Computed values

## Sc2Pt2GaGe3 in Cm
DFT (r2SCAN) results
ΔE$_{hull}$: 90 meV atom⁻¹
cohesive energy of the solid: 5.03 eV atom⁻¹
electronic density of states at the Fermi level N(E$_{F}$): 0.22 per eV per atom
band-structure Sommerfeld coefficient γ$_{band}$: 4.24 mJ/(mol K²)
density: 9.16 g cm⁻³
DFT+SOC formation energy: -0.785 eV atom⁻¹

## La$_{2}$LuSe$_{3}$ in P-3m1
r²SCAN+rVV10 results
ΔE$_{hull}$: 9 meV atom⁻¹
cohesive energy of the solid: 5.65 eV atom⁻¹
electronic density of states at the Fermi level N(E$_{F}$): 0.52 per eV per atom
band-structure Sommerfeld coefficient γ$_{band}$: 7.38 mJ/(mol K²)
density: 7.37 g cm⁻³

## Ca$_{2}$Ir$_{4}$InGe$_{3}$ in P-4m2
DFT (r2SCAN) results
ΔE$_{hull}$: 46 meV atom⁻¹
cohesive energy of the solid: 5.29 eV atom⁻¹
electronic density of states at the Fermi level N(E$_{F}$): 0.40 per eV per atom
band-structure Sommerfeld coefficient γ$_{band}$: 9.3 mJ/(mol K²)
density: 10.51 g cm⁻³
DFT+SOC formation energy: -0.603 eV atom⁻¹

## Sr$_{3}$PdZn$_{3}$ in C2/m
DFT (r2SCAN) results
ΔE$_{hull}$: 13 meV atom⁻¹
cohesive energy of the solid: 2.34 eV atom⁻¹
electronic density of states at the Fermi level N(E$_{F}$): 0.61 per eV per atom
band-structure Sommerfeld coefficient γ$_{band}$: 10.01 mJ/(mol K²)
density: 4.88 g cm⁻³